Within r²SCAN+rVV10, Na₂Hf₂SnSe₆ (C2/m) is found to have a volume of 25.5 Å³ per atom.
Within r²SCAN+U, LiMn2Fe2(PO4)4 (Pm) is found to have a volume of 11.4 Å³ per atom.